DFT results

Formula; Symmetry; Case; Functional; Remark; Result; experiment
Nb4Si3GeS4; I-42m; -; r2SCAN+rVV10; -; volume 15.7 Å³ per atom; -
molybdenum copper selenide MoCu3Se4; P-43m; Cu_Se⁰ defect, supercell size: 32 atoms; DFT-HSE06; -; density of states within about 0.4 eV of the Fermi level 0.423 states/eV per atom; -
γ-Si3N4; Fd-3m; on the r2SCAN structure; r2SCAN0; -; computed least direct gap 5.92 eV; band gap = 4.8 eV (c (cubic))
LiBC; P63/mmc; -; derived from r2SCAN and from AFQMC on cohesion (with the RPA's size correction); -; cohesive energy by AFQMC per volume 0.7235 eV/Å³; -
lanthanum bismuth telluride La4Bi3Te; P2/c; -0.5% (100) biaxial strain; HISS; -; computed band gap 0.00 eV; -
CdIn2SiAs4; I-42m; -; DFT-r2SCAN; -; "density 5.31 g/cm³; energy above competing phases 5 meV/atom; cohesive energy 3.04 eV/atom"; -
Fm-3m BaTe(100) on P4mm BaTiO3(100); -; -; r2SCAN+rVV10; -; "work of separation 0.66 J/m²; shortest distance across 2.59 Å; interface dipole -0.28 eV"; -
Hf0.68Al0.17Si0.15O0.77N0.77 glass; -; -; r2SCAN+rVV10; a learned potential made the glass; density 8.10 g/cm³; -
Sr2Cu2Sn; C2/c; -; DFT-r2SCAN; -; "field gradient Vzz (Sr) 3.95 ×10²¹ V/m²; field gradient's asymmetry (Sr) 0.49; quadrupole coupling size (Sr) 29.1 MHz; highest NQR line (Sr) 4.76 MHz; field gradient Vzz (Cu) 8.27 ×10²¹ V/m²; field gradient's asymmetry (Cu) 0.13"; -
Ba2CeReO6; C2/m; -; r2SCAN+U; -; net magnetic moment 0.00 μB per atom; -
thorium selenide Th2Se5; Pbcn; single point on the r2SCAN geometry; PBE0; -; computed band gap 1.93 eV; -
C2ClNO; P-1; at 1 GPa; r2SCAN+D3(BJ); -; volume 15.5 Å³ per atom; -